DFT results

r²SCAN run on Zn2RhGd3 (space group P4/mmm) finished: bulk modulus B_0 = 73 GPa
SevenNet-l3i5 (machine-learned potential) run on IrNbTa2 (space group P42/mmc) finished: bulk modulus B_0 = 233 GPa